{"formula": "Ca(V0.625Sc0.375)2O4", "sg": "P21/c", "case": "substitutionally disordered alloy", "xc": "HSE06", "calculated bandgap [eV]": 2.70}